Computed values

Formula, Space group, Case, Theory, Remark, Result
CuHgSCl, Pmma, "(001) slab, terminated by Cl over Cu₂Hg, from the bulk band edges", HSE, -, surface electron affinity χ 4.44 eV
TmOsB₄, Pbam, "(010) slab, terminated by 2 B over Tm", r²SCAN, -, direction-averaged surface stress (tensile positive) 2.3 N/m
orthorhombic GeS, -, n-type conduction, r²SCAN + SOC, -, "Seebeck coefficient (1e+18 cm⁻³ doping, 300 K) -492 μV K⁻¹; Seebeck coefficient (1e+19 cm⁻³ doping, 300 K) -304 μV K⁻¹; Seebeck coefficient (1e+20 cm⁻³ doping, 300 K) -167 μV K⁻¹; Seebeck coefficient (1e+21 cm⁻³ doping, 300 K) -52 μV K⁻¹"
Ag₂HgSiS₂Te₂, Fmm2, -, PET-OMAD-S (machine-learned potential), without LO-TO splitting, highest Γ-point phonon frequency 473 cm⁻¹
Y₂ZrRu₃, Cmmm, -, r²SCAN, -, enthalpy of formation -0.45 eV atom⁻¹
Rb₂CeCrO₄, P3̄m1, -, r²SCAN+U, -, magnetization M 0.50 μB/atom
Ag₂InAlTe₄, I4̄, In-site Sn, HSE, -, (+1/0) CTL above the VBM 0.97 eV; donor ionization energy (+1/0) 0.56 eV; acceptor ionization energy (0/-1) 1.29 eV; (0/-1) CTL below the CBM 0.23 eV
CaMgCdCl6, P-31c, -, r²SCAN+rVV10, -, electric field gradient (EFG) Vzz at calcium nuclei -0.046 ×10²¹ V/m²; calcium electric field gradient (EFG) asymmetry parameter 0.00; unsigned quadrupole coupling constant (QCC) of Ca 0.045 MHz; frequency of the uppermost Ca NQR line 0.010 MHz; electric field gradient (EFG) Vzz at magnesium nuclei -0.013 ×10²¹ V/m²; magnesium electric field gradient (EFG) asymmetry parameter 0.00
ZnTaO3F, P-1, at 300 K, r²SCAN, -, median free path of the heat carriers 12 nm; median speed of heat-carrying phonons 2.4 km/s; median τ of heat-carrying phonons 5.2 ps
La₆In₂Al, P6̄2m, "(101̄0) slab, 7.3 Å thick layer", DFT-LDA, doubtful: it includes the strain energy of another functional's geometry, surface formation energy 0.97 J m-2
amorphous Ge₀.₁₂Si₀.₀₉S₀.₇₉, -, -, r²SCAN with HSE06's shift, a learned potential made the glass, refractive index n at λ = 1550 nm 1.980
BaMg₂Si₂O₇, C2/c, n-type conduction, HSE06 + SOC, -, "Seebeck coefficient (1e+18 cm⁻³ doping, 600 K) -474 μV K⁻¹; Seebeck coefficient (1e+19 cm⁻³ doping, 600 K) -280 μV K⁻¹; Seebeck coefficient (1e+20 cm⁻³ doping, 600 K) -111 μV K⁻¹"
MnGa₂Se₄, I4̄2m, -, r²SCAN, -, 3d orbital population per Mn atom (occupied states) 5.3; VBM-referenced center of mass of the occupied Mn 3d partial DOS -2.81 eV; 4s orbital population per Ga atom (occupied states) 1.0; VBM-referenced center of mass of the occupied Ga 4s partial DOS -7.32 eV; 4p orbital population per Ga atom (occupied states) 1.7; 4p orbital population per Se atom (occupied states) 4.6
TaFeNiIr, Pmmm, -, r²SCAN, -, electric field gradient (EFG) Vzz at tantalum nuclei 5.55 ×10²¹ V/m²; unsigned quadrupole coupling constant (QCC) of Ta 426 MHz; iron electric field gradient (EFG) asymmetry parameter 0.97
Ba₂Au₄InSi₃, P4̄m2, -, r²SCAN, -, average QTAIM charge of Ba 1.30 e; average QTAIM charge of Au -0.93 e; average QTAIM charge of In 0.48 e; average QTAIM charge of Si 0.21 e
Pd₂Si, P6₃/mmc, under an applied pressure of 5 GPa, GGA-PBEsol, -, average DOS within approximately ±0.2 eV of the Fermi level 0.430 states/eV per atom